Simulation summary

crystal	space group	case	theory	remark	result
trigonal AuAsTeO6	P-31c	-	DFT-r2SCAN	-	nearest neighbours (As–O) 1.86 Å; nearest neighbours (Te–O) 1.95 Å; nearest neighbours (Au–O) 2.50 Å
monoclinic Mn3Cd2O8	C2/m	-	r2SCAN+U	-	elastic constant (C46) -7.9 GPa
hexagonal Ca3La3B5O15	P63mc	-	DFT-r2SCAN	-	electrons per atom (filled shells, La 5d) 1.1; band centre from the valence band top (filled shells, La 5d) -2.97 eV; electrons per atom (filled shells, La 4f) 0.2; band centre from the valence band top (filled shells, La 4f) -2.02 eV; electrons per atom (filled shells, B 2p) 1.0; band centre from the valence band top (filled shells, B 2p) -4.27 eV
Ca4NiPd3Zn2	C2	-	DFT-PBEsol	-	density of states within about 0.2 eV of the Fermi level 0.431 states/eV per atom; shear modulus (Hill average) 29.58 GPa; Young's modulus (Hill average) 77.79 GPa; Poisson's ratio (Hill average) 0.315; longitudinal speed of sound in a polycrystal 4.455 km/s; transverse speed of sound in a polycrystal 2.316 km/s
ZrTi3S8	R-3m	at 3 GPa	HISS	-	computed smallest direct gap 0.578 eV
tetragonal CuCs5O2Te	P4/mmm	Cd_{Cu}, 1 in 4	DFT-r2SCAN	doubtful: the moment doesn't fit the electron count, so bands are partly filled on this k-mesh	net spin moment of the cell 0.750 μB; largest spin moment on one atom 0.007 μB
tetragonal InMg2AgSe4 (1 1 0)	I-42m	terminated by Mg2Se2 over AgInSe2 and, on the other side, terminated by AgInSe2 over Mg2Se2	r2SCAN+rVV10	-	mean surface energy 0.56 J/m²; filled surface states above valence top 0.20 eV; mean tensile surface stress averaged over directions 0.3 N/m
amorphous As46Ge14S40	-	-	r2SCAN+rVV10	a learned potential made the glass	density 3.630 g/cm³; Young's modulus 22.0 GPa; mean coordination 2.75; mean bond length 2.355 Å; formation energy -0.0699 eV/atom
monoclinic InAg6MgBa2	C2/m	-	DFT-r2SCAN	-	permittivity at 633 nm (ε1) -12; permittivity at 633 nm (ε2) 12
tetragonal Al3Ga2Sb5	I-4m2	-	DFT-r2SCAN	-	volume 29.2 Å³/atom
hexagonal Ni3TaGe2	P63/mmc	-	DFT-PBEsol	-	volume 12.7 Å³/atom
monoclinic AsS2	P21	N_{S}, site 2a at 0.32 0.51 0.98, in the growth that favours it most	r2SCAN+rVV10 with HSE06 band edges	-	formation energy with Fermi level at valence band top (charge +1) 3.61 eV; formation energy with Fermi level at valence band top (charge 0) 3.21 eV; formation energy with Fermi level at valence band top (charge -1) 4.08 eV
LaCuO2 (01-12) with a hexagonal NbN (10-10) overlayer, fit 2	-	-	r2SCAN+rVV10	this method failed a lab check: work of separation	work of separation 1.07 J/m²
orthorhombic SnAg2BaS4	I222	at 300 K	DFT-r2SCAN	-	lattice thermal conductivity (a) 0.76 W/(m K); lattice thermal conductivity (b) 0.52 W/(m K); lattice thermal conductivity (c) 0.75 W/(m K)
monoclinic SmK2P2S7 (2 0 -1)	C2	terminated by S over SmS3, from the bulk band edges	r2SCAN+rVV10	4f levels left out	surface electron affinity 3.12 eV
In2ThCl6	P21/c	-	r2SCAN+rVV10	-	energy above hull 61 meV/atom; cohesive energy 4.01 eV/atom; density 3.92 g/cm³; formation energy with spin-orbit coupling -1.838 eV/atom